CdCa3O4 [Cmmm], (010) face by r2SCAN+rVV10 (remark: from the mean of two faces 0.5 eV apart) → surface semilocal electron affinity 1.17 eV, surface semilocal ionisation energy 4.63 eV
VNbO5 [Pnma], (100) face by r2SCAN+rVV10 → surface semilocal electron affinity 6.35 eV, surface semilocal ionisation energy 8.68 eV
AlCd2AgSe4 [I-42m], (101) face by r2SCAN+rVV10 → surface semilocal electron affinity 4.64 eV, surface semilocal ionisation energy 5.94 eV
Li2In2GeSe6 [Cc], (010) surface by r2SCAN+rVV10 (remark: a learned potential puts a cut that couldn't be used 0.07 J/m² lower) → surface semilocal electron affinity 4.66 eV, surface semilocal ionisation energy 6.29 eV
MgY2BaO5 [Immm], (013) face by r2SCAN+rVV10 (remark: about 0.7 eV less on a face of like energy) → surface semilocal electron affinity 1.83 eV, surface semilocal ionisation energy 5.25 eV